First-principles data

According to DFT (PBEsol), the indium gallium aluminum nitride InGa3Al2N6 (space group C222, #21) has a compression modulus of 182 GPa.
According to PET-OMAD-S (machine-learned potential), the lanthanum aluminum oxide La3AlO (space group Pm-3m, #221) has a compression modulus of 63 GPa.
At the r2SCAN+rVV10 level, Sr3Sn4Se (space group I4/mcm) shows a compression modulus of 41 GPa.
At the r2SCAN meta-GGA level, Rh3Ir4 intermetallic (space group I4/mmm, #139) shows a compression modulus of 335 GPa.
According to r2SCAN meta-GGA, NbPd3Al2 intermetallic (space group P4/mmm, #123) has a compression modulus of 184 GPa.
At the r2SCAN+U+rVV10 level, TiCl2 (space group Cmcm) shows a compression modulus of 25 GPa.
At the r2SCAN+rVV10 level, the barium gold nitride Ba8AuN2 (space group C2/m, #12) shows a compression modulus of 8 GPa.
At the r2SCAN meta-GGA level, ZrRhPdIn intermetallic (space group F-43m, #216) shows a compression modulus of 166 GPa.